MnIr7 in Fm-3m, #225 | DFT (r2SCAN) | magnitude of the spin contribution to the manganese magnetic moment in the presence of SOC 3.61 μ_B
Ba4AsCl5 in Immm, #71 | r²SCAN+rVV10 | effective mass of electrons 0.54 mₑ